Computed values

DFT (r2SCAN) predicts that AlRu2O6 (space group P321) has a mean Bader basin volume V_Bader of Al of 3.1 Å3, a mean Bader basin volume V_Bader of Ru of 10.2 Å3 and a mean Bader basin volume V_Bader of O of 10.8 Å3.
DFT (r2SCAN) predicts that orthorhombic Zn₅Au₆Sc (space group Cmmm) has a mean Bader basin volume V_Bader of Sc of 10.1 Å3, a mean Bader basin volume V_Bader of Au of 21.0 Å3 and a mean Bader basin volume V_Bader of Zn of 11.8 Å3.
DFT (r2SCAN) predicts that tetragonal Pd₄LaSe₂ (space group P4₂/mnm) has a mean Bader basin volume V_Bader of La of 21.2 Å3, a mean Bader basin volume V_Bader of Pd of 17.0 Å3 and a mean Bader basin volume V_Bader of Se of 19.4 Å3.
r²SCAN+U+rVV10 predicts that Tl3InV2Cl9 (space group C2/m) has a mean Bader basin volume V_Bader of Tl of 32.4 Å3, a mean Bader basin volume V_Bader of In of 29.6 Å3, a mean Bader basin volume V_Bader of V of 10.1 Å3 and a mean Bader basin volume V_Bader of Cl of 28.4 Å3.
r²SCAN+rVV10 gives tetragonal BiSr₄As₂ (space group I4̄2d) a mean Bader basin volume V_Bader of Sr of 21.0 Å3, a mean Bader basin volume V_Bader of Bi of 52.0 Å3 and a mean Bader basin volume V_Bader of As of 44.5 Å3.
DFT (r2SCAN) gives monoclinic Ni₃YP₂ (space group C2/m) a mean Bader basin volume V_Bader of Y of 14.1 Å3, a mean Bader basin volume V_Bader of Ni of 11.4 Å3 and a mean Bader basin volume V_Bader of P of 16.2 Å3.
DFT (r2SCAN) predicts that LaY8 (space group Fmm2) has a mean Bader basin volume V_Bader of La of 39.8 Å3 and a mean Bader basin volume V_Bader of Y of 33.0 Å3.
DFT (r2SCAN) gives orthorhombic MoTaB₂ (space group Amm2) a mean Bader basin volume V_Bader of Ta of 12.1 Å3, a mean Bader basin volume V_Bader of Mo of 13.3 Å3 and a mean Bader basin volume V_Bader of B of 8.8 Å3.